Computed values

## Na3Sc3GeO8 (space group R-3m)
r2SCAN results
distance to the next valence band: 0.00 eV

## Ca2ZrSnN4 (space group P2/m)
HSE06 results
computed band gap: 2.1 eV

## ZnGeN2 (space group Pmc21)
r2SCAN results
formation energy: -0.3 eV/atom

## HfO2 (space group Pca21), Ta on Hf's site
PBE0 results
remark: some electrons of Ta_Hf(-3) may be the host's own
metastable transition level above valence band (-2/-3): 5.66 eV

## Nb4Co5Sb5 (space group I-4)
r2SCAN results
volume: 18 Å³/atom

## Zr2Zn3Ga (space group Fmmm), (110) surface
r2SCAN results
work function: 4.0 eV

## GaBP2 (space group P-4m2), -0.8% [100] uniaxial strain
PBEsol on HSE06 bands+SOC results
remark: doubtful
electron mobility at 300 K (along the stress): 1032 cm²/(V s)
hole mobility at 300 K (mean over directions): 797.5 cm²/(V s)
hole mobility at 300 K (along the stress): 1462 cm²/(V s)
hole mobility at 300 K (across the stress, on average): 465.3 cm²/(V s)

## Pt5Au (space group P4/mmm)
SevenNet-0 (machine-learned potential) results
volume: 16 Å³/atom

## Cr3Al (space group Pm-3n)
r2SCAN results
interband ε2 (3 eV): 19
interband ε2 (5 eV): 9.7

## NpPt2Ge2 (space group I4/mmm)
PBEsol results
remark: not the ground state; without LO-TO splitting
highest zone-center phonon: 278 cm-1

## Cs4TlPb2BiO6 (space group R3m)
HSE06 results
computed band gap: 2.2 eV

## TaCoRuGa (space group F-43m)
r²SCAN+SOC results
orbital moments (spins along c, Co): 0.061 μB
orbital moments (spins along c, Ru): 0.007 μB
orbital moments (spins along a, Co): 0.057 μB

## C8H24Cl6N2Re (space group Fm-3m)
r²SCAN+rVV10 results
magnetisation: 0.066 T

## Fm-3m Pt (111) on top of Cmcm ZrSi2 (021)
r²SCAN+rVV10 results
work of separation: 4.53 J/m²
shortest distance across: 2.24 Å
contact potential: 0.953 eV

## Li5AlS4 (space group P21/m)
r²SCAN shifted to the HSE06 gap results
onset of direct absorption at 1 per μm: 5.14 eV
computed onset above band gap: 0.46 eV
onset of direct absorption at 10 per μm: 5.57 eV
direct absorption at 589 nm: 0.00 per μm
efficiency of an ideal solar cell 0.5 μm thick by direct absorption: 0.0 %

## TlBe2F5 (space group C2/c), holes
r²SCAN+SOC results
Seebeck coefficient at 900 K (doping 1e+18 per cm³): 847 μV/K
Seebeck coefficient at 900 K (doping 1e+19 per cm³): 649 μV/K
Seebeck coefficient at 900 K (doping 1e+20 per cm³): 450 μV/K
Seebeck coefficient at 900 K (doping 1e+21 per cm³): 249 μV/K

## Y2RhPt (space group Fm-3m)
r2SCAN results
unscreened plasma energy of free electrons: 6.34 eV
lowest plasmon: 10.72 eV
plasmonic quality −ε1/ε2 at 633 nm: 0.63
sunlight absorbed by an opaque piece: 37 %
daylight through a 10 nm film: 44 %
mean interband ε2 from 800 to 2500 nm: 21

## SrAuSi2 (space group P21/m)
r2SCAN results
electrons per atom (filled shells, Au 5d): 9.6
band centre from the Fermi level (filled shells, Au 5d): -5.60 eV
electrons per atom (filled shells, Si 3p): 3.2
band centre from the Fermi level (filled shells, Si 3p): -3.50 eV

## Ru2Si(210) surface (space group Pnma)
r2SCAN results
surface energy: 2.3 J/m2

## RbTl3U2Te6 (space group C2/m)
r²SCAN+rVV10 results
field gradient Vzz (Rb): 3.63 ×10²¹ V/m²
field gradient's asymmetry (Rb): 0.97
quadrupole coupling size (Rb): 11.7 MHz
highest NQR line (Rb): 6.72 MHz

## Sc6GaAs2 (space group P-62m)
r2SCAN results
electrons per atom (filled shells, Sc 3d): 1.9
band centre from the Fermi level (filled shells, Sc 3d): -1.82 eV
electrons per atom (filled shells, Ga 4s): 1.2
band centre from the Fermi level (filled shells, Ga 4s): -6.83 eV
electrons per atom (filled shells, Ga 4p): 2.9
band centre from the Fermi level (filled shells, Ga 4p): -2.05 eV

## P-3m1 HfS2 (0001) on an I-42m Cu2HgSiTe4 (001) substrate
r²SCAN+rVV10 with HSE06 band edges results
valence offset (film less substrate): -1.37 eV
conduction offset (film less substrate): -0.220 eV

## V3MnRu4 (space group Pmmm)
r2SCAN results
shear modulus: 104 GPa
Young's modulus: 274 GPa
Poisson ratio: 0.32
density: 9.46 g/cm³
hydrostatic bulk modulus: 247 GPa
universal anisotropy index: 0.19

## rock-salt LaP (space group Fm-3m), interstitial H, in the growth that favours it most
r²SCAN+rVV10 with HSE06 band edges results
formation energy with Fermi level in mid gap: 0.61 eV

## Pnma YScO3(001) on F-43m BAs(110)
r²SCAN+rVV10 with HSE06 band edges results
valence offset (film less substrate): -4.70 eV
conduction offset (film less substrate): -0.152 eV

## TaMo10 (space group C2/m)
PET-MAD-S 1.6 (machine-learned potential) results
shear modulus (Hill average): 97.31 GPa
Young's modulus (Hill average): 246.1 GPa
Poisson's ratio (Hill average): 0.264
longitudinal speed of sound in a polycrystal: 5.304 km/s
transverse speed of sound in a polycrystal: 3.003 km/s
elastic Debye temperature: 394.9 K

## P42/mnm ZnF2(101) on P42/mnm TiO2(101), fit 2
r²SCAN+rVV10 with HSE06 band edges results
valence offset (film less substrate): -1.54 eV
conduction offset (film less substrate): 1.23 eV

## PtTe (space group P42/mmc)
r²SCAN+rVV10 results
density: 10.24 g/cm³
energy above competing phases: 116 meV/atom
cohesive energy: 4.56 eV/atom
states at Fermi level: 0.09 per eV per atom

## LaRhPdIn (space group P-3m1)
r2SCAN results
field gradient Vzz (Pd): 3.69 ×10²¹ V/m²
field gradient's asymmetry (Pd): 0.00
quadrupole coupling size (Pd): 58.8 MHz
highest NQR line (Pd): 17.7 MHz

## Th2BeC2 (space group I4/mmm)
r2SCAN results
states at Fermi level with spin-orbit coupling: 0.53 per eV per atom

## Pm-3m LaZn (100) on top of P4/nmm BiOF (001)
r²SCAN+rVV10 results
shortest distance across: 2.41 Å

## SrMgTi2O6 (space group Fm-3m)
RPA@r²SCAN results
remark: doubtful: the cell and its end members may not have kept one structure
energy of mixing from SrTiO3 and MgTiO3 in the Pm-3m structure: 4.697 meV/atom